Q: What does r2SCAN give for Ba2Pd6GaP in R-3m?
A: The calculated band gap is 0.00 eV.

Task: estimate the r2SCAN result for strontium metatantalate in Pnma (300 K).
Answer: frequency below which heat is carried (50%) 72 cm-1 and frequency below which heat is carried (90%) 195 cm-1